DFT results

Compound & Symmetry & lab value & Method & Result \\
\hline
tetragonal As₂NdNi₂ & P4/nmm & - & DFT-r2SCAN & mass per unit volume 8.28 g/cm³; total density of states (TDOS) at E_F 0.35 per eV per atom \\
Ca2CrOsO6 & P21/c & - & DFT-r2SCAN & mass per unit volume 6.25 g/cm³; cohesive energy of the solid 5.72 eV/atom \\
HfMoTc2 & Fm-3m & - & DFT-PBEsol & mass per unit volume 12.48 g/cm³; total density of states (TDOS) at E_F 0.38 per eV per atom \\
hexagonal AuBaTl & P6̄2m & - & DFT-PBE & mass per unit volume 9.53 g/cm³; formation energy with respect to competing phases 20 meV atom⁻¹; cohesive energy of the solid 2.87 eV/atom; total density of states (TDOS) at E_F 0.70 per eV per atom \\
cubic CoGaIr₂ & Fm3̄m & - & DFT-r2SCAN & mass per unit volume 15.98 g/cm³; formation energy with respect to competing phases 33 meV atom⁻¹; cohesive energy of the solid 5.64 eV/atom; total density of states (TDOS) at E_F 1.08 per eV per atom \\
NaMg4CuAg4 & P4/m & - & DFT-r2SCAN & mass per unit volume 5.60 g/cm³; cohesive energy of the solid 2.44 eV/atom; total density of states (TDOS) at E_F 0.294 per eV per atom \\
orthorhombic AuBaBr & Pnma & - & r²SCAN+rVV10 & mass per unit volume 7.60 g/cm³; formation energy with respect to competing phases 213 meV atom⁻¹; cohesive energy of the solid 3.96 eV/atom \\
cubic F₆GaLu & Fm3̄m & - & DFT-r2SCAN & mass per unit volume 4.61 g/cm³; formation energy with respect to competing phases 32 meV atom⁻¹; cohesive energy of the solid 5.17 eV/atom \\
orthorhombic MnNiY & Cmcm & - & DFT-r2SCAN & mass per unit volume 6.51 g/cm³; formation energy with respect to competing phases 32 meV atom⁻¹; cohesive energy of the solid 4.23 eV/atom; total density of states (TDOS) at E_F 0.63 per eV per atom \\
orthorhombic CaO₆Pb₂Sr & Pmn2₁ & - & DFT-r2SCAN & mass per unit volume 7.44 g/cm³; formation energy with respect to competing phases 14 meV atom⁻¹; cohesive energy of the solid 4.59 eV/atom \\
tetragonal O₄Pd₂Zn & I4₁/amd & - & DFT-r2SCAN & mass per unit volume 6.94 g/cm³; formation energy with respect to competing phases 145 meV atom⁻¹; cohesive energy of the solid 3.73 eV/atom \\
hexagonal Br₆OSr₄ & P6₃mc & density 4.47 g/cm³ (hexagonal, X-ray density) & r²SCAN+rVV10 & mass per unit volume 4.46 g/cm³; formation energy with respect to competing phases -48 meV atom⁻¹; cohesive energy of the solid 4.37 eV/atom \\